r²SCAN+rVV10 predicts that a self-trapped electron in orthorhombic germanium monosulfide in Pnma (remark: no self-trapped carrier was found) has an EST of 0.00 eV.

r²SCAN+rVV10 gives a self-trapped electron in r-boron monosulfide (remark: no self-trapped carrier was found) an EST of 0.00 eV.

r²SCAN+rVV10 predicts that a self-trapped electron in In2TeSe2 in I41md (remark: no self-trapped carrier was found) has an EST of 0.00 eV.

r2SCAN meta-GGA gives a self-trapped hole in TiBa2OF6 in Cc an EST of 1.62 eV, a height of the level above the top of the valence band of 3.51 eV, a structural distortion energy ΔE_dist of 1.89 eV and a hopping activation energy Ea of 0.53 eV.

r2SCAN meta-GGA predicts that a self-trapped electron in Sc2Mo3O12 (scandium molybdate) in Pbcn has an EST of 0.59 eV, an energy level below the conduction band minimum of 1.67 eV, a structural distortion energy ΔE_dist of 1.08 eV and a hopping activation energy Ea of 0.20 eV.

r2SCAN meta-GGA predicts that a self-trapped hole in CaGeB2O6 in R-3 has an EST of 0.85 eV, a height of the level above the top of the valence band of 2.22 eV, a structural distortion energy ΔE_dist of 1.37 eV and a hopping activation energy Ea of 0.06 eV.

r²SCAN+rVV10 gives a self-trapped electron in Ge3TeSe2 in P3m1 (remark: no self-trapped carrier was found) an EST of 0.00 eV.

r2SCAN meta-GGA predicts that a self-trapped electron in TiSc2CaO6 in R3 has an EST of 0.83 eV, an energy level below the conduction band minimum of 1.82 eV and a structural distortion energy ΔE_dist of 0.99 eV.

r2SCAN meta-GGA predicts that a self-trapped hole in PtCuBiS3 in P212121 (remark: no self-trapped carrier was found) has an EST of 0.00 eV.

r2SCAN meta-GGA predicts that a self-trapped hole in K3B6O10Br in R3m has an EST of 0.72 eV, a height of the level above the top of the valence band of 1.53 eV and a structural distortion energy ΔE_dist of 0.81 eV.

r2SCAN meta-GGA predicts that a self-trapped electron in κ-alumina (remark: no self-trapped carrier was found) has an EST of 0.00 eV.

r2SCAN meta-GGA gives a self-trapped electron in skutterudite IrP3 in Im-3 (remark: no self-trapped carrier was found) an EST of 0.00 eV.